{"compound": "NiBO3", "space_group": "R-3c", "method": "DFT-r2SCAN", "Curie temperature [K]": 370, "mean field temperature [K]": 525, "Curie Weiss temperature [K]": 525, "magnon bandwidth [meV]": 590}
{"compound": "MnCoPtZn intermetallic", "space_group": "F-43m", "method": "DFT-r2SCAN", "permittivity at 633 nm (ε1)": 3.3, "permittivity at 633 nm (ε2)": 23}
{"compound": "Mg8Cu2In intermetallic", "space_group": "C2/m", "method": "DFT-r2SCAN", "absorption of a small sphere in water (400 to 700 nm) [μm²/μm³]": 8.7, "absorption of a small sphere in water (700 to 1350 nm) [μm²/μm³]": 1.8}
{"compound": "BaLaAuTeSe2", "space_group": "Cmcm", "system": "p-type carriers", "method": "r2SCAN + spin-orbit coupling", "highest power factor over relaxation time (300 K) [×10¹⁰ W/(m K² s)]": 6.3, "highest power factor over relaxation time (600 K) [×10¹⁰ W/(m K² s)]": 13, "highest power factor over relaxation time (900 K) [×10¹⁰ W/(m K² s)]": 20}